PET-MAD-S 1.6 (machine-learned potential) gives InGaSb2 (space group P3m1) a conventional cell volume of 127.9 Å³, a number of formula units Z of 1 and a volume per atom of 31.98 Å³.